Simulation summary

Formula & Space group & Theory & Result \\
\hline
InGaTe2 & R3m & r2SCAN meta-GGA & conventional cell volume (hexagonal axes) 424.2 Å³; number of formula units Z 3 \\
VAsTe & Immm & r2SCAN meta-GGA & unit cell volume 239.9 Å³; number of atoms in the cell 12 \\
CsKRb2Mg4Bi4 & I4mm & r2SCAN meta-GGA & unit cell volume 870.5 Å³; number of formula units Z 2; volume per atom 36.27 Å³ \\
Cs2CdCl2Br2 & I4/mmm & DFT-LDA & volume of the conventional unit cell (Z = 2) 456.3 Å³; volume per atom 32.59 Å³ \\
HfZr & P-6m2 & GGA-PBEsol & unit cell volume 44.12 Å³; number of formula units Z 1; volume per atom 22.06 Å³ \\
LaAu & Cmcm & revPBE & unit cell volume (8 atoms) 227.0 Å³; volume per atom 28.37 Å³ \\
TaVS5 & Pmm2 & PBE+D3(BJ) & unit-cell volume (7 atoms) 167.0 Å³ \\
Ni5AuCu4Bi2 & Cm & HSE06 hybrid DFT & unit cell volume 331.1 Å³; number of atoms in the cell 24 \\
AgCu7 & P2/m & PET-MAD-S 1.6 (machine-learned potential) & cell volume V 97.96 Å³; number of formula units Z 1; volume per atom 12.24 Å³ \\
CaB12Cl12 & C2/c & r2SCAN+rVV10 & unit cell volume 1976 Å³; number of formula units Z 4 \\
YHf2Rh3 & P4/mmm & GGA-PBEsol & unit cell volume (Z = 1) 107.2 Å³ \\
Cd2SSe & P3m1 & GGA-PBEsol & cell volume 105.9 Å³; number of formula units Z 1 \\
MgCu3H & Pm-3m & r2SCAN meta-GGA & conventional cell volume 54.45 Å³; number of atoms in the cell 5 \\
MgBe3S4 & I-42m & HSE06 hybrid DFT & cell volume V (16 atoms) 258.7 Å³ \\
HfSnS2Se2 & P3m1 & optB88-vdW & cell volume V 150.1 Å³; number of formula units Z 1 \\
Mn6CoGe & Amm2 & r2SCAN meta-GGA & conventional cell volume (Z = 2) 220.2 Å³; volume per atom 13.76 Å³ \\